First-principles data

C10H16BrCuN4Se2 (C2/c) by r²SCAN+rVV10 => conduction-band effective mass along b 3.4 m0, electron effective mass in a direction tilted 7 degrees from the a axis 4.3 m0, electron mass 7° off the ab-plane normal 6.7 m0
rhombohedral KCd4As3 (R-3m), positive charge carriers (holes) by r²SCAN with spin–orbit coupling (remark: The undoped crystal's own electrons and holes change the coefficient by 10 μV/K or more up to 10¹⁹ per cm³ at 300 K, up to 10²⁰ at 600 K and up to 10²⁰ at 900 K, and the second set's often at heavier doping and lower temperature too. Those values, of which some even have their sign reversed, hang on the gap, and on giving electrons and holes the same relaxation time. r2SCAN usually makes a gap too narrow) => S at carrier concentration 1e+18 cm⁻³ and T = 900 K -71 uV/K, S at carrier concentration 1e+19 cm⁻³ and T = 900 K -59 uV/K, S at carrier concentration 1e+20 cm⁻³ and T = 900 K 83 uV/K, S at carrier concentration 1e+21 cm⁻³ and T = 900 K 93 uV/K
cubic LiTaRhTl (F-43m) by EV93 (remark: doubtful) => harmonic mean of the directional hole effective masses 0.454 m0
Na3CrO4 (P21) by r²SCAN+U => hull distance 0.0 meV per atom, crystallographic density D_x 2.63 g/cm³
monoclinic VSbF5 (C2/c) by r²SCAN+U => avg. spin mag. moment per V (own + induced) 3 μ_B
Sr5Ca5Bi6 (Amm2) by r²SCAN+rVV10 => number of interstitial electrons per formula unit 0.61
cubic TiFe4Sn (F-43m) by r²SCAN with spin–orbit coupling => magnetization due to electron spin 1.13 T
Zr5NbRu6 (Immm) by r²SCAN => calculated E_g 0.0 eV
InSb(110) on top of MgWO4(11-1), lattice match 3 by r²SCAN+rVV10 with HSE06 band edges => VBO (InSb relative to MgWO4) 4.05 eV, CBO (InSb relative to MgWO4) -0.674 eV
PdCuZn (I4mm) by PET-OMAD-S (machine-learned potential) => softest optical mode frequency at q = 0 (negative if unstable) 166.5 cm-1
perovskite SrHfS3 (Pnma), (100) surface, 14.1 Å film by HSE => surface ionisation energy 6.7 eV
monoclinic La2PdCu (P21/m) by r²SCAN => worst-axis ρ_0λ 17.2 ×10⁻¹⁶ Ω m²
tetragonal Hf2FeNiBi2 (I-42d) by r²SCAN shifted to the HSE06 gap => ordinary refractive index at 589 nm 5.51, refractive index along the c axis at 589 nm 5.15
orthorhombic Y5In2Bi2 (Cmce), dilute-limit Zr incorporation by r²SCAN+rVV10 (remark: it replaces Y; with a chemical potential of -0.63 eV for the replaced atom) => enthalpy of dissolution of the solute from its elemental form 0.02 eV
monoclinic MgSiF6·6H2O (P21/c) by r²SCAN+rVV10 => effective hole mass along a direction tilted 11° from the c axis 8.0 m0, hole effective mass at 11° from the normal to the bc plane 39 m0
ZrS2 (P63mc), +1% biaxial strain in the (0001) plane by r²SCAN+rVV10 => effective mass of electrons 0.74 m0
tetragonal TiNbGe (I4/mmm) by r²SCAN => colour parameter L* 78, CIE 1976 a* coordinate 0.00, yellowness (b*) 9, chroma (C*_ab) 9
tetragonal La2Zn4InSi3 (P-4m2) by r²SCAN => optical absorption per unit volume of a small spherical particle in water between 400 and 700 nm 12 μm²/μm³, optical absorption per unit volume of a small spherical particle in water between 700 and 1350 nm 4.4 μm²/μm³
hexagonal CaGaSn (P63/mmc), under an applied pressure of 1 GPa by GGA-PBEsol => cell volume per atom 24 Å3/atom
monoclinic Sr2ZnReO6 (P21/c) by HSE => magnitude of the largest Re magnetic moment within atomic spheres 0.43 μ_B
cubic Zr4Ru7As6 (Im-3m) by r²SCAN => reflectance dip wavelength 620 nm, reflectivity at the bottom of the spectral dip 47 %
monoclinic Ca2LaIrO6 (P21/c) by r²SCAN => ⟨V_Bader⟩(Ca) 12.1 Å^3, ⟨V_Bader⟩(La) 18.3 Å^3, ⟨V_Bader⟩(Ir) 11.4 Å^3, ⟨V_Bader⟩(O) 13.8 Å^3
cubic lithium oxide (Fm-3m), +4.5% [111] uniaxial strain by HSE06@PBE => calculated E_g 6.6 eV [observed: unstrained Li2O (Fm-3m): band gap = 8.0 eV (single crystal)]
CsPt(SO4)2 (P-1), at 300 K by r²SCAN => median v_g of heat-carrying phonons along the direction of lowest κ 0.80 km s⁻¹
ML GeS in contact with TiTe2 by r²SCAN+rVV10 with HSE06 band edges (remark: this method failed a lab check: a barrier's change between two contacts, against spectra) => electron injection barrier 1.78 eV, hole injection barrier 0.622 eV
tetragonal HfO2(100) on top of BaMg2P2(10-11) by r²SCAN+rVV10 with HSE06 band edges => VBO (HfO2 relative to BaMg2P2) -3.41 eV, CBO (HfO2 relative to BaMg2P2) 1.14 eV
hexagonal YPtZn (P-62m) by r²SCAN => Y-site V_zz 1.28 ×10²¹ V/m², asymmetry parameter of the electric field gradient at Y 0.87, Zn-site V_zz 2.16 ×10²¹ V/m², asymmetry parameter of the electric field gradient at Zn 0.25, abs(C_Q) for Zn 6.37 MHz, highest nuclear quadrupole resonance frequency of zinc 1.89 MHz
monoclinic C14H10Cl2Cu2N4 (P21/c) by r²SCAN+rVV10 => H 1s orbital occupancy per atom 0.7, occupied H 1s band centre relative to the VBM -7.24 eV, Cl 3p orbital occupancy per atom 5.7, occupied Cl 3p band centre relative to the VBM -2.92 eV
monoclinic BaAsSe3 (P21/c), F_Se center, site 4e, (x, y, z) = (0.13, 0.19, 0.95), μ limit with the lowest defect E_form by r²SCAN+rVV10 with HSE06 band edges (remark: further charges may be stable) => formation energy at the VBM for charge state +1 0.56 eV, formation energy at the VBM for charge state -1 2.44 eV
cubic Nb2VMo (Fm-3m), (110) surface, d_slab = 8.9 Å by r²SCAN => electron work function 4.6 eV
amorphous C70Si23H7 at 2.629 g/cm³ by r²SCAN+rVV10 (remark: a learned potential made the glass) => k_min(300 K) in the Cahill-Pohl model 1.7 W m-1 K-1, Cahill–Pohl κ_min(T → ∞) 2.8 W m-1 K-1, longitudinal sound velocity v_l 10.5 km s⁻¹, transverse elastic wave velocity 6.00 km s⁻¹
monoclinic Hf2ZnSi (P21/m) by r²SCAN => real part ε_1 of the complex permittivity for 633 nm light 5.0, optical dielectric constant (imaginary part, 633 nm) 16